Simulation summary

Compound  Space group  System  Functional  Remark  Result
barium rhodium tantalum oxide Ba₂RhTaO₆  P6₃/mmc, no. 194  -  DFT (r2SCAN)  -  theoretical least direct gap 2.27 eV; theoretical band gap with spin-orbit coupling 2.22 eV
titanium copper silicide TiCuSi  Pnma, no. 62  -  PBEsol+DMFT at 600 K with a fixed double counting, paramagnetic  -  paramagnet's gap by DMFT 0.0 eV; mass enhancement by DMFT 1.18; electronic heat capacity coefficient γ by DMFT, per formula unit 5.1 mJ/(mol K²); largest instantaneous local moment along one axis by DMFT 1.65 μB; paramagnet's largest lasting local moment along one axis by DMFT 0.19 μB
intermetallic CuGaAl₂  Cmcm, no. 63  -  DFT (r2SCAN)  -  interband ε2 (0.5 eV) 65; interband ε2 (0.75 eV) 67; interband ε2 (1 eV) 67; interband ε2 (1.25 eV) 50; interband ε2 (1.5 eV) 48; interband ε2 (2 eV) 32
magnesium manganese nitride MgMnN₂  R-3m, no. 166  T = 300 K  DFT (r2SCAN)  -  cubic forces at classical thermal displacements percent of harmonic 12; four phonon percent of heat carrying phonons scattering 4; tunnelling percent of conductivity 1
strontium cobalt copper phosphide Sr₂CoCuP₂  P-6m2, no. 187  -  DFT (r2SCAN)  -  density of states within about 0.2 eV of the Fermi level 0.645 states/eV per atom; shear modulus (Hill average) 45.35 GPa; Young's modulus (Hill average) 114.5 GPa; elastic constant C11 159.9 GPa; elastic constant C12 60.09 GPa; elastic constant C13 43.54 GPa
CsTlVF2Br4  I-4m2  -  DFT-PBEsol  -  volume 29 Å³/atom
BVO₄  I4₁/amd, no. 141  -  DSH  -  theoretical band gap 2.6 eV
Hf2ON2  P1  -  hybrid DFT (HSE06)  -  theoretical band gap 3.1 eV
intermetallic Co₃Cu  R-3m, no. 166  -  DFT (r2SCAN)  -  formation energy 0.1 eV/atom
La₄Bi₂SbTe  P2/m, no. 10  -  r²SCAN+rVV10  -  mean Bader basin volume (La) 24.9 Å³; mean Bader basin volume (Bi) 46.5 Å³; mean Bader basin volume (Sb) 45.6 Å³; mean Bader basin volume (Te) 44.2 Å³
rubidium copper cobalt chloride RbCuCoCl₅  P1, no. 1  -  r²SCAN+U+rVV10  -  energy above hull 51 meV/atom; density 3.22 g/cm³
intermetallic Ti₄NbIr₃  Pmmm, no. 47  -  DFT (r2SCAN)  -  width of hyperbolic range 0.00 eV; mean interband ε2 from 800 to 2500 nm 44
potassium sodium tantalum oxide KNaTa₂O₆  Fm-3m, no. 225  ε_biax = -3% in the (001) plane  DFT (r2SCAN)  -  energy relative to the unstrained cell 42.02 meV/atom; mean in-plane stress, positive in tension -18.84 GPa
calcium hafnium rhodium silicide CaHfRh₄Si₄  P4/mmm, no. 123  -  DFT (r2SCAN)  -  elastic constant (C11) 278 GPa; elastic constant (C12) 134 GPa; elastic constant (C13) 101 GPa; elastic constant (C33) 270 GPa; elastic constant (C44) 84.8 GPa; elastic constant (C66) 134 GPa
CaAl6  P4/nbm  -  DFT (r2SCAN)  -  states at the Fermi level per eV per atom of its element (Ca 3d) 0.32; states at the Fermi level per eV per atom of its element (Al 3p) 0.22
Li₂CrO₂F  P-3m1, no. 164  neutral fluorine vacancy, supercell of 24 atoms  WC  not the ground state  net spin moment of the cell 11 μB; largest spin moment on one atom 2.368 μB